Calculated properties

Q: What does MS-PBEl give for Cd3ZnSe4 (space group P-43m)?
A: The volume of the conventional unit cell is 222.9 Å³ and the number of atoms in the cell is 8.

Q: What does PET-OMat-S+D3(BJ) (machine-learned potential) give for As3 Ga7 N1 P3 (space group No. 160)?
A: The volume of the conventional unit cell (hexagonal axes) is 842.9 Å³ and the number of atoms in the cell is 42.